* antiperovskite Mn4N (Pm-3m), dilute Co solute: r²SCAN (remark: it replaces Mn) solution energy referenced to the solute chemical potential at saturation 0.16 eV, volume change -3.1 Å³ per solute atom, magnetic moment m of the solute 1.9 μ_B
* HfCrP (Pnma), dilute Al solute: r²SCAN (remark: it replaces P) solution energy referenced to the solute chemical potential at saturation 0.52 eV, volume change 7.4 Å³ per solute atom
* tungsten digermanide (WGe$_{2}$) (I4/mmm), dilute Hf solute: r²SCAN (remark: it replaces W) solution energy referenced to the solute chemical potential at saturation 0.45 eV, volume change 6.9 Å³ per solute atom
* Y$_{3}$Pd$_{2}$Si$_{3}$ (Cmcm), dilute Se solute: r²SCAN (remark: it replaces Si) solution energy referenced to the solute chemical potential at saturation 1.39 eV, volume change 1.7 Å³ per solute atom
* NiPd$_{2}$Te$_{2}$ (Ibam), dilute Se solute: r²SCAN (remark: it replaces Te) solution energy referenced to the solute chemical potential at saturation 0.37 eV, volume change -4.8 Å³ per solute atom
* η-Mo3Fe3N (Fd-3m), dilute Sn solute: r²SCAN (remark: it replaces Fe) solution energy referenced to the solute chemical potential at saturation 0.37 eV, volume change 7.3 Å³ per solute atom
* L10 iron platinum (P4/mmm), dilute V solute: r²SCAN (remark: it replaces Fe) solution energy referenced to the solute chemical potential at saturation -0.04 eV, volume change 0.8 Å³ per solute atom, magnetic moment m of the solute -1.8 μ_B
* MoRu$_{7}$ (P-6m2), dilute Si solute: r²SCAN (remark: it replaces Ru) solution energy referenced to the solute chemical potential at saturation 0.70 eV, volume change -0.9 Å³ per solute atom
* C49-titanium disilicide, dilute Ge solute: r²SCAN (remark: it replaces Si) solution energy referenced to the solute chemical potential at saturation 0.27 eV, volume change 2.5 Å³ per solute atom
* C54 titanium digermanide (Fddd), dilute substitutional C on the Ge site (C$_\text{Ge}$): r²SCAN solution energy referenced to the solute chemical potential at saturation 4.13 eV, volume change -7.7 Å³ per solute atom
* zirconium disilicide (ZrSi$_{2}$) (Cmcm), dilute In solute: r²SCAN (remark: it replaces Si) solution energy referenced to the solute chemical potential at saturation 0.57 eV, volume change 8.0 Å³ per solute atom
* Sc6In2O (Fm-3m), dilute Si solute: r²SCAN (remark: it replaces In) solution energy referenced to the solute chemical potential at saturation 0.70 eV, volume change -9.8 Å³ per solute atom
* MnAuSb (F-43m), dilute Mo solute: r²SCAN (remark: it replaces Au) solution energy referenced to the solute chemical potential at saturation 1.22 eV, volume change -2.2 Å³ per solute atom, magnetic moment m of the solute 1.0 μ_B
* L12 Cu$_{3}$Al, dilute Ru solute: r²SCAN (remark: it replaces Cu) solution energy referenced to the solute chemical potential at saturation 1.21 eV, volume change 2.5 Å³ per solute atom
* inverse Heusler Fe$_{2}$CoGe, dilute As solute: r²SCAN (remark: it replaces Ge) solution energy referenced to the solute chemical potential at saturation 0.46 eV, volume change -0.3 Å³ per solute atom
* Sc3PtSi3 (Pnma), dilute Mo solute: r²SCAN (remark: it replaces Sc) solution energy referenced to the solute chemical potential at saturation 0.68 eV, volume change -9.9 Å³ per solute atom